W2TiN3 (P-6m2, No. 187) by PBEsol -> unit cell volume 59.08 Å³, number of formula units Z 1
Pt2LaSi2 (P4/nmm, No. 129) by PBE -> unit cell volume (Z = 2) 185.8 Å³